Computed values

We ran PBEsol on the La-Au-In-Ga compound LaAuInGa₂ in Imm2 and found that its unit cell volume is 215.8 Å³ and its number of atoms in the cell is 10.

We ran PBEsol on Ti₈Pt₈Si₇Sb in F4̄3m and found that its unit cell volume (96 atoms) is 1630 Å³.

We ran r²SCAN+rVV10 on Sr₆In₂ON in Fm3̄m and found that its unit cell volume (Z = 4) is 1136 Å³ and its volume per atom is 28.41 Å³.

We ran EAM (force field) on the Ti-Ni-Cu compound TiNi₂Cu in P4/mmm (remark: doubtful: it relaxed to a cell whose proportions differ from the given one's by over 8%) and found that its unit cell volume (Z = 1) is 51.91 Å³ and its volume per atom is 12.98 Å³.